compound, symmetry, functional, result
LiPdInF6, P42nm, r2SCAN meta-GGA, m*_DOS (electrons) 33 m_e; Nc at room temperature 4.8e+21 cm⁻³; energy of the next same-spin conduction band above the lowest conduction band 0.00 eV; hole effective mass mp* 28 m_e; mh* (DOS) 19 m_e; Nv at room temperature 2e+21 cm⁻³
HPRb2, "Pnma, No. 62", HSE06 hybrid DFT, calculated minimum direct energy gap 1.92 eV; calculated band gap with SOC 1.90 eV